Computed values

Q: What does r²SCAN give for IrPdPt2 (P4/mmm)?
A: The energy above the convex hull is 57 meV atom⁻¹, the cohesive energy is 5.61 eV atom⁻¹, the density of states at the Fermi level is 1.47 per eV per atom, the unenhanced Sommerfeld coefficient γ is 13.84 mJ/(mol K²), the D_calc is 19.16 g/cc and the ΔE_f with SOC is 0.026 eV atom⁻¹.

Q: What does r²SCAN give for Be₂Ta (Fd3̄m, cubic)?
A: The energy above the convex hull is 31 meV atom⁻¹, the cohesive energy is 5.40 eV atom⁻¹, the density of states at the Fermi level is 0.41 per eV per atom, the unenhanced Sommerfeld coefficient γ is 2.91 mJ/(mol K²), the D_calc is 9.59 g/cc and the ΔE_f with SOC is -0.222 eV atom⁻¹.
As measured, it has a density of 8.95 g/cm³ (given as specific gravity).

Task: estimate the r²SCAN result for AlPt₄Mg₂Si₃ (P4̄m2, tetragonal).
Answer: energy above the convex hull 108 meV atom⁻¹, cohesive energy 5.12 eV atom⁻¹, density of states at the Fermi level 0.44 per eV per atom, unenhanced Sommerfeld coefficient γ 10.4 mJ/(mol K²), D_calc 9.53 g/cc and ΔE_f with SOC -0.737 eV atom⁻¹

Q: What does r²SCAN give for SrMgSn3 (I-4m2)?
A: The energy above the convex hull is 104 meV atom⁻¹, the cohesive energy is 2.99 eV atom⁻¹, the density of states at the Fermi level is 0.44 per eV per atom, the unenhanced Sommerfeld coefficient γ is 5.15 mJ/(mol K²), the D_calc is 5.22 g/cc and the ΔE_f with SOC is -0.337 eV atom⁻¹.

Task: estimate the r²SCAN result for InAuZrSc (P4mm, tetragonal).
Answer: energy above the convex hull 71 meV atom⁻¹, cohesive energy 4.46 eV atom⁻¹, density of states at the Fermi level 0.77 per eV per atom, unenhanced Sommerfeld coefficient γ 7.20 mJ/(mol K²), D_calc 8.96 g/cc and ΔE_f with SOC -0.598 eV atom⁻¹

Q: What does r²SCAN give for Pt₃ScGe₂ (C2/m, monoclinic)?
A: The energy above the convex hull is 84 meV atom⁻¹, the cohesive energy is 5.57 eV atom⁻¹, the density of states at the Fermi level is 0.37 per eV per atom, the unenhanced Sommerfeld coefficient γ is 5.22 mJ/(mol K²), the D_calc is 12.62 g/cc and the ΔE_f with SOC is -0.740 eV atom⁻¹.

Task: estimate the r²SCAN result for Zn₆Au₆Ca (P6/mmm, hexagonal).
Answer: energy above the convex hull 0.0 meV atom⁻¹, cohesive energy 2.78 eV atom⁻¹, density of states at the Fermi level 0.30 per eV per atom, unenhanced Sommerfeld coefficient γ 9.4 mJ/(mol K²), D_calc 12.31 g/cc and ΔE_f with SOC -0.367 eV atom⁻¹

Task: estimate the r²SCAN result for Cr₂La₂Ge₂N (C2/m, monoclinic).
Answer: energy above the convex hull 6 meV atom⁻¹, cohesive energy 4.73 eV atom⁻¹, density of states at the Fermi level 0.26 per eV per atom, unenhanced Sommerfeld coefficient γ 4.20 mJ/(mol K²) and D_calc 6.66 g/cc

Q: What does r²SCAN give for Pt₂NiGe₄ (R3̄m, rhombohedral)?
A: The energy above the convex hull is 75 meV atom⁻¹, the cohesive energy is 4.80 eV atom⁻¹, the density of states at the Fermi level is 0.35 per eV per atom, the unenhanced Sommerfeld coefficient γ is 5.74 mJ/(mol K²), the D_calc is 10.57 g/cc and the ΔE_f with SOC is -0.280 eV atom⁻¹.

Q: What does r²SCAN give for Ca5RhPd2 (Pbam)?
A: The energy above the convex hull is 60 meV atom⁻¹, the cohesive energy is 3.47 eV atom⁻¹, the density of states at the Fermi level is 0.48 per eV per atom, the unenhanced Sommerfeld coefficient γ is 9.12 mJ/(mol K²) and the D_calc is 4.17 g/cc.

Task: estimate the r²SCAN result for AuCa₃O (Pm3̄m, cubic).
Answer: energy above the convex hull 79 meV atom⁻¹, cohesive energy 4.10 eV atom⁻¹, density of states at the Fermi level 0.36 per eV per atom, unenhanced Sommerfeld coefficient γ 4.30 mJ/(mol K²), D_calc 5.19 g/cc and ΔE_f with SOC -1.613 eV atom⁻¹

Task: estimate the r²SCAN result for Ti5AuAl2 (I4/mmm).
Answer: energy above the convex hull 65 meV atom⁻¹, cohesive energy 4.61 eV atom⁻¹, density of states at the Fermi level 0.69 per eV per atom, unenhanced Sommerfeld coefficient γ 12.96 mJ/(mol K²), D_calc 6.14 g/cc and ΔE_f with SOC -0.368 eV atom⁻¹

Task: estimate the r2SCAN+rVV10 result for SnPu₂Rb₂Se₆ (C2/m, monoclinic).
Answer: energy above the convex hull 59 meV atom⁻¹, cohesive energy 4.01 eV atom⁻¹, density of states at the Fermi level 0.05 per eV per atom, unenhanced Sommerfeld coefficient γ 1.3 mJ/(mol K²), D_calc 5.71 g/cc and ΔE_f with SOC -1.384 eV atom⁻¹

Q: What does r²SCAN give for Ba2RhSbO6 (Fm-3m)?
A: The energy above the convex hull is 31 meV atom⁻¹, the cohesive energy is 4.99 eV atom⁻¹, the density of states at the Fermi level is 0.19 per eV per atom, the unenhanced Sommerfeld coefficient γ is 4.4 mJ/(mol K²), the D_calc is 7.36 g/cc and the ΔE_f with SOC is -2.076 eV atom⁻¹.

Task: estimate the r2SCAN+rVV10 result for vacancy-ordered double perovskite PdCs₂I₆.
Answer: energy above the convex hull 0.0 meV atom⁻¹, cohesive energy 2.58 eV atom⁻¹, density of states at the Fermi level 0.10 per eV per atom, unenhanced Sommerfeld coefficient γ 2.07 mJ/(mol K²), D_calc 5.23 g/cc and ΔE_f with SOC -0.943 eV atom⁻¹

Q: What does r²SCAN give for Pt₅Rh₂Ni₅ (C2/m, monoclinic)?
A: The energy above the convex hull is 33 meV atom⁻¹, the cohesive energy is 5.29 eV atom⁻¹, the density of states at the Fermi level is 0.92 per eV per atom, the unenhanced Sommerfeld coefficient γ is 26.0 mJ/(mol K²), the D_calc is 15.31 g/cc and the ΔE_f with SOC is -0.073 eV atom⁻¹.

Task: estimate the r²SCAN result for Zn₅Rh₆Nb (Cmmm, orthorhombic).
Answer: energy above the convex hull 0.0 meV atom⁻¹, cohesive energy 4.42 eV atom⁻¹, density of states at the Fermi level 0.37 per eV per atom, unenhanced Sommerfeld coefficient γ 10.4 mJ/(mol K²) and D_calc 10.47 g/cc

Task: estimate the r²SCAN result for Al₂CrMoB₂ (Amm2, orthorhombic).
Answer: energy above the convex hull 31 meV atom⁻¹, cohesive energy 5.16 eV atom⁻¹, density of states at the Fermi level 0.24 per eV per atom, unenhanced Sommerfeld coefficient γ 3.36 mJ/(mol K²) and D_calc 5.68 g/cc

Q: What does r²SCAN give for In₂Cd₂PdNiLi₂ (P4̄m2, tetragonal)?
A: The energy above the convex hull is 14 meV atom⁻¹, the cohesive energy is 2.71 eV atom⁻¹, the density of states at the Fermi level is 0.32 per eV per atom, the unenhanced Sommerfeld coefficient γ is 6.08 mJ/(mol K²) and the D_calc is 7.96 g/cc.

Q: What does r²SCAN give for Cu3V(PO4)4 (Pm)?
A: The energy above the convex hull is 86 meV atom⁻¹, the cohesive energy is 5.01 eV atom⁻¹, the density of states at the Fermi level is 0.07 per eV per atom, the unenhanced Sommerfeld coefficient γ is 3.8 mJ/(mol K²) and the D_calc is 3.87 g/cc.

Q: What does r2SCAN+rVV10 give for LaAuSb (P3m1)?
A: The energy above the convex hull is 66 meV atom⁻¹, the cohesive energy is 4.66 eV atom⁻¹, the density of states at the Fermi level is 0.58 per eV per atom, the unenhanced Sommerfeld coefficient γ is 4.11 mJ/(mol K²), the D_calc is 9.46 g/cc and the ΔE_f with SOC is -1.062 eV atom⁻¹.

Task: estimate the r²SCAN result for Co₅TiSc₂B₂ (P4/mbm, tetragonal).
Answer: energy above the convex hull 28 meV atom⁻¹, cohesive energy 5.35 eV atom⁻¹, density of states at the Fermi level 0.22 per eV per atom, unenhanced Sommerfeld coefficient γ 5.1 mJ/(mol K²) and D_calc 6.61 g/cc

Q: What does r2SCAN+rVV10 give for BiPd₂Sr (R3̄m, rhombohedral)?
A: The energy above the convex hull is 73 meV atom⁻¹, the cohesive energy is 3.95 eV atom⁻¹, the density of states at the Fermi level is 0.53 per eV per atom, the unenhanced Sommerfeld coefficient γ is 5.04 mJ/(mol K²), the D_calc is 8.66 g/cc and the ΔE_f with SOC is -0.567 eV atom⁻¹.

Q: What does r²SCAN give for YbNi2As2 (I4/mmm)?
A: The energy above the convex hull is 0.0 meV atom⁻¹, the cohesive energy is 4.19 eV atom⁻¹, the density of states at the Fermi level is 0.56 per eV per atom, the unenhanced Sommerfeld coefficient γ is 6.65 mJ/(mol K²), the D_calc is 9.20 g/cc and the ΔE_f with SOC is -0.783 eV atom⁻¹.

Task: estimate the r²SCAN result for GaCu₃Sr₃ (C2/m, monoclinic).
Answer: energy above the convex hull 57 meV atom⁻¹, cohesive energy 2.98 eV atom⁻¹, density of states at the Fermi level 0.56 per eV per atom, unenhanced Sommerfeld coefficient γ 9.24 mJ/(mol K²) and D_calc 4.71 g/cc

Q: What does r²SCAN give for Ga₄LaSr (Immm, orthorhombic)?
A: The energy above the convex hull is 13 meV atom⁻¹, the cohesive energy is 3.55 eV atom⁻¹, the density of states at the Fermi level is 0.40 per eV per atom, the unenhanced Sommerfeld coefficient γ is 5.58 mJ/(mol K²) and the D_calc is 5.67 g/cc.

Task: estimate the r²SCAN result for AgNiCa (Imma, orthorhombic).
Answer: energy above the convex hull 103 meV atom⁻¹, cohesive energy 3.31 eV atom⁻¹, density of states at the Fermi level 0.43 per eV per atom, unenhanced Sommerfeld coefficient γ 3.06 mJ/(mol K²) and D_calc 6.25 g/cc

Q: What does r²SCAN give for Mn₃Hf₂Ge (R3̄m, rhombohedral)?
A: The energy above the convex hull is 91 meV atom⁻¹, the cohesive energy is 4.70 eV atom⁻¹, the density of states at the Fermi level is 0.72 per eV per atom, the unenhanced Sommerfeld coefficient γ is 10.14 mJ/(mol K²), the D_calc is 10.45 g/cc and the ΔE_f with SOC is -0.324 eV atom⁻¹.

Q: What does r²SCAN give for GaIn₃Sc₄ (P4/mmm, tetragonal)?
A: The energy above the convex hull is 16 meV atom⁻¹, the cohesive energy is 3.84 eV atom⁻¹, the density of states at the Fermi level is 0.55 per eV per atom, the unenhanced Sommerfeld coefficient γ is 10.40 mJ/(mol K²) and the D_calc is 5.77 g/cc.

Q: What does r²SCAN give for Ag₃Ni₂La₂ (C2/m, monoclinic)?
A: The energy above the convex hull is 48 meV atom⁻¹, the cohesive energy is 3.92 eV atom⁻¹, the density of states at the Fermi level is 0.46 per eV per atom, the unenhanced Sommerfeld coefficient γ is 7.63 mJ/(mol K²) and the D_calc is 8.40 g/cc.

Q: What does r²SCAN give for Ti4AuZn5 (C2/m)?
A: The energy above the convex hull is 83 meV atom⁻¹, the cohesive energy is 3.20 eV atom⁻¹, the density of states at the Fermi level is 0.59 per eV per atom, the unenhanced Sommerfeld coefficient γ is 14.0 mJ/(mol K²), the D_calc is 7.68 g/cc and the ΔE_f with SOC is -0.255 eV atom⁻¹.

Q: What does r²SCAN give for ZnLa₄ (I4/mmm, tetragonal)?
A: The energy above the convex hull is 0.0 meV atom⁻¹, the cohesive energy is 3.60 eV atom⁻¹, the density of states at the Fermi level is 0.88 per eV per atom, the unenhanced Sommerfeld coefficient γ is 10.45 mJ/(mol K²) and the D_calc is 6.12 g/cc.